Simulation summary

Compound & Symmetry & Theory & Remark & Result \\
\hline
AlB7N6As2 & Pm & optB88-vdW & - & unit cell volume 202.5 Å³; number of atoms in the cell 16 \\
Si6SnGe5 & P31m & SevenNet-l3i5 (machine-learned potential) & - & unit cell volume (Z = 1) 274.1 Å³ \\
Ba6SbB3S12 & P21/c & optB88-vdW & - & unit cell volume 2251 Å³; number of atoms in the cell 88 \\
La3Si2C2 & I4/mmm & PET-OMat-S (machine-learned potential) & - & unit cell volume (14 atoms) 302.2 Å³ \\
IrRhZnSi & F-43m & r2SCAN-L & - & unit cell volume 211.8 Å³; number of formula units Z 4 \\
CdHgTe2 & P3m1 & PBEsol & - & unit cell volume 137.8 Å³; number of formula units Z 1 \\
MgCdVO4 & Cm & PBEsol & - & unit cell volume (14 atoms) 170.2 Å³ \\
MnFe2F8 & I-42m & r2SCAN & not the ground state & unit cell volume 252.2 Å³; number of atoms in the cell 22; volume per atom 11.46 Å³ \\
PdTiF8 & C2 & r2SCAN & - & unit cell volume 251.0 Å³; number of formula units Z 2 \\
RbKAgP & P21/m & N12 & - & unit cell volume (Z = 2) 233.9 Å³; volume per atom 29.24 Å³ \\
Mo2WB2 & P4/mbm & r2SCAN & - & unit cell volume 114.1 Å³; number of atoms in the cell 10; volume per atom 11.41 Å³ \\
YIn2Te4 & R-3m & r2SCAN & - & unit cell volume (hexagonal axes, 21 atoms) 773.0 Å³ \\
LaPbAlZrO6 & F-43m & r2SCAN & - & unit cell volume (40 atoms) 498.2 Å³; volume per atom 12.45 Å³ \\
Ta11Mo & Cmmm & EAM (force field) & - & unit cell volume 426.5 Å³; number of atoms in the cell 24; volume per atom 17.77 Å³ \\
Y2TiSnO6 & P21/m & r2SCAN+rVV10 & - & unit cell volume (60 atoms) 844.8 Å³ \\
Mo3Rh4Ir & Cmm2 & PBEsol & - & unit cell volume 227.6 Å³; number of formula units Z 2 \\